* CaHfN2 (R-3m): RPA on RPBE's orbitals, for r2SCAN+rVV10's lowest face surface energy by the RPA 1.24 J/m²
* ScCuIn2 (I4/mmm): RPA on RPBE's orbitals, for r2SCAN+rVV10's lowest face surface energy by the RPA 1.10 J/m²